Calculated properties

[r2SCAN] tetragonal LuCoC in P42/mmc, (001) face, top layer half a layer of Lu, then CoC: E_vac − EF = 3.2 eV